HfNbSi2O8 (P2, no. 3) was studied in DFT-PBE, where its unit cell volume equals 133.0 Å³ and its number of formula units Z equals 1.
La2CoRu3 (R-3m, no. 166) was studied in DFT-r2SCAN, where its cell volume V (hexagonal axes) equals 331.4 Å³ and its number of atoms in the cell equals 18.
Mg2La2Sb2N (I4/mmm, no. 139) was studied in DFT-r2SCAN, where its conventional cell volume (Z = 2) equals 338.3 Å³.
K3LuNb2O8 (P-3m1, no. 164) was studied in SCAN+rVV10, where its volume of the conventional unit cell (14 atoms) equals 233.5 Å³.
Within DFT (LDA), WCo (Pmma, no. 51) is found to have a volume of the conventional unit cell (4 atoms) of 49.62 Å³.
Within r2SCAN+rVV10, LiSrSeI (R-3m) is found to have a cell volume (hexagonal axes) of 737.0 Å³ and a number of atoms in the cell of 24.
Within DFT-PBEsol, EuGeN2 (P3m1) is found to have a volume of the conventional unit cell of 61.45 Å³, a number of atoms in the cell of 4 and a volume per atom of 15.36 Å³.
Within DFT-HSE06, Nb4VCN4 (P-6m2, no. 187) is found to have a conventional cell volume (Z = 1) of 103.5 Å³ and a volume per atom of 10.35 Å³.
VGaP (P-62m, no. 189) was studied in DFT-PBEsol, where its volume of the conventional unit cell (9 atoms) equals 121.6 Å³.
Within r2SCAN+rVV10, GdBN2 (R-3c, no. 167) is found to have a volume of the unit cell (hexagonal axes, Z = 18) of 818.6 Å³ and a volume per atom of 11.37 Å³.
Within r2SCAN+rVV10, KLa2AgTe4 (P21/c, no. 14) is found to have a unit cell volume of 1150 Å³ and a number of formula units Z of 4.
AuSn2Sb2 (Aea2, no. 41) was studied in PET-OMat-S (machine-learned potential), where its cell volume V equals 535.7 Å³, its number of atoms in the cell equals 20 and its volume per atom equals 26.78 Å³.
BiAlS3 (Ama2, no. 40) was studied in r2SCAN+rVV10, where its cell volume V (Z = 4) equals 513.4 Å³ and its volume per atom equals 25.67 Å³.
GeSe (P63/mmc) was studied in rev-vdW-DF2, where its unit cell volume equals 91.75 Å³ and its number of atoms in the cell equals 4.
BiAlCl6 (R-3, no. 148) was studied in DFT-r2SCAN, where its cell volume (hexagonal axes, 24 atoms) equals 588.4 Å³.
Y5ScN6 (C2/m, no. 12) was studied in DFT-r2SCAN, where its volume of the conventional unit cell (24 atoms) equals 339.2 Å³.
Within DFT-r2SCAN, Ru2B3 (P63/mmc, no. 194) is found to have a volume of the unit cell of 93.55 Å³ and a number of atoms in the cell of 10.
In3Al2GaZn3O12 (Cm, no. 8) was studied in MACE-MPA-0 (machine-learned potential), where its conventional cell volume (42 atoms) equals 496.3 Å³.
Within DFT-PBEsol, GeNbCSn (P3m1, no. 156) is found to have a unit cell volume of 72.67 Å³ and a number of formula units Z of 1.
Within r2SCAN+rVV10, La2FeTe4 (P21, no. 4) is found to have a volume of the conventional unit cell (14 atoms) of 455.0 Å³.
Within optB88-vdW, L21 Pd2HfAl is found to have a cell volume (Z = 4) of 264.2 Å³.
Within r2SCAN+U, CoMnAlO4 (Imma, no. 74) is found to have a cell volume V (Z = 4) of 283.9 Å³.
Ge2SeTe (P4/mmm, no. 123) was studied in DFT-r2SCAN, where its cell volume equals 97.95 Å³ and its number of atoms in the cell equals 4.
UPd2Ge2 (I4/mmm, no. 139) was studied in DFT-HSE06, where its cell volume equals 186.0 Å³, its number of atoms in the cell equals 10 and its volume per atom equals 18.60 Å³.
AgHg2GaSe3S (Cm, no. 8) was studied in PET-OMat-S (machine-learned potential), where its volume of the unit cell (Z = 2) equals 435.9 Å³.
Cs2CrO4 (Pnma, no. 62) was studied in PBE+D3, where its unit cell volume (Z = 4) equals 604.2 Å³.
Within DFT-r2SCAN, Ti2Ni2Sn (P42/mnm, no. 136) is found to have a unit cell volume (Z = 4) of 293.6 Å³.
Pd5Ni (P4/mmm) was studied in AM05, where its volume of the conventional unit cell equals 83.15 Å³ and its number of formula units Z equals 1.
LiCeZrS4 (Imma, no. 74) was studied in DFT-r2SCAN, where its volume of the unit cell (Z = 4) equals 696.6 Å³ and its volume per atom equals 24.88 Å³.
RbCd2F6 (P-31m, no. 162) was studied in DFT-r2SCAN, where its unit cell volume (9 atoms) equals 175.0 Å³.
Within DFT-r2SCAN, SrNiF4 (Cmcm, no. 63) is found to have a unit cell volume of 325.4 Å³ and a number of formula units Z of 4.
HgBe7Te8 (P1, no. 1) was studied in DFT-r2SCAN, where its volume of the unit cell equals 384.2 Å³ and its number of formula units Z equals 1.